P63/mmc Nb2GaC(0001) on P-62m Yb3Si5(10-10) was studied in r²SCAN+rVV10, where its ideal work of separation equals 3.80 J/m2 and its shortest interatomic distance across the interface equals 2.52 Å. Within r²SCAN+rVV10, I-42d CuAlSe2(101) on R3m GeTe(11-20) is found to have an ideal work of separation of 0.508 J/m2, a shortest interatomic distance across the interface of 2.44 Å and an interface dipole potential of 0.114 eV. Within r²SCAN+rVV10, a SrY$_{2}$O$_{4}$ (100) [Pnma]/InVO$_{4}$ (010) [Cmcm] junction is found to have an ideal work of separation of 1.50 J/m2, a shortest interatomic distance across the interface of 1.79 Å and an interface dipole potential of -3.79 eV. Within r²SCAN+rVV10, a La$_{2}$Hf$_{2}$O$_{7}$ (110) [Fd$\bar{3}$m]/FeSi (110) [P2$_{1}$3] junction is found to have an ideal work of separation of 1.08 J/m2, a shortest interatomic distance across the interface of 1.70 Å and an interface dipole potential of -2.22 eV. Within r²SCAN+rVV10, a ZnGeAs$_{2}$ (110) [I$\bar{4}$2d]/AlAs (110) [F$\bar{4}$3m] junction is found to have a work of separation W$_{sep}$ of 1.77 J/m2, a shortest interatomic distance across the interface of 2.43 Å and an interface dipole energy of 0.12 eV. Within r²SCAN+rVV10, Ni(001) on N-ended TaN(0001) (tungsten carbide structure) is found to have an ideal work of separation of 4.19 J/m2, a W$_{ad}$ (capped at 2γ_metal) of 4.19 J/m2, a wetting angle θ of 64 deg and an interface distance d$_{int}$ of 1.60 Å. Within r²SCAN+rVV10, a RuAl (100) [Pm$\bar{3}$m]/Ta$_{4}$N$_{5}$ (001) [I4/m] junction is found to have an ideal work of separation of 5.55 J/m2, a shortest interatomic distance across the interface of 2.08 Å and a contact potential of 1.56 eV. NiAl (110) on top of ε-TaN-structured TaN (10$\bar{1}$1) was studied in r²SCAN+rVV10, where its ideal work of separation equals 2.76 J/m2, its W$_{ad}$ (capped at 2γ_metal) equals 2.76 J/m2, its wetting angle θ equals 68 deg and its interface distance d$_{int}$ equals 1.55 Å.